With a photodiode's simulation (drift-diffusion, with HSE06's gap and AMSET on r2SCAN's bands), we obtain for SrC$_4$O$_4$ (I4/mcm, #140) (wavelength: 213, thickness: 1200, diameter: 40, bias: 3, gap: HSE06, bands: semilocal) a photodiode saturation current density of 37.7 A/cm².